First-principles data

compound & symmetry & theory & remark & result \\
\hline
CsRb2TlRe4Te10 & R3, rhombohedral & r2SCAN+rVV10 & - & total magnetic moment 0.00 μB per formula unit \\
U2Np3TaN6 & C2/m, monoclinic & r2SCAN meta-GGA & - & total magnetic moment per formula unit 8.70 μB \\
Lu3SbTe2 & P-3m1, trigonal & vdW-DF-cx & - & magnetic moment 0.00 μB/formula unit \\
Bi2MgTiO6 & R3, rhombohedral & r2SCAN meta-GGA & - & total magnetic moment 0.00 μB/formula unit \\
beta-Bi2O3 & - & r2SCAN+rVV10 & - & total magnetic moment 0.00 μB per formula unit \\
Yb2Pd2Cd & P4/mbm, tetragonal & r2SCAN meta-GGA & the magnetic order is undecided & total magnetic moment per formula unit 0.00 μ_B \\
Pd2Ni & I4/mmm, tetragonal & WC & - & total spin moment 1.46 μB per formula unit \\
Ta5IrB2 & I4/mcm, tetragonal & DFT (PBE) & - & magnetic moment 0.00 μB/formula unit \\
CuZnSn2O6 & R3, rhombohedral & HSE06 hybrid DFT & another spin order may be lower & total magnetic moment per formula unit 1.0 μ_B \\
Ca8Cr7VO32 & I222, orthorhombic & r2SCAN+U & the magnetic order is undecided & magnetic moment 1.00 μB per formula unit \\
CoPbH3 & Cmcm, orthorhombic & DFT-LDA & doubtful & magnetic moment 0.00 μB/formula unit \\
FePd5 & Cmmm, orthorhombic & r2SCAN meta-GGA & - & magnetic moment per formula unit 5.26 μB \\
Hf6FeAl2 & P-62m, hexagonal & r2SCAN meta-GGA & - & total magnetic moment 0.00 μB per formula unit \\
FeCoNi2 & Pmmm & DFT (PBEsol) & not the ground state & total magnetic moment 0.00 μB/formula unit \\
BaSrMgIrO6 & F-43m, cubic & r2SCAN meta-GGA & - & net moment 0.00 μB/formula unit \\
Ti8O13 & P-1, triclinic & r2SCAN meta-GGA & the magnetic order is undecided & total spin moment 0.00 μB per formula unit \\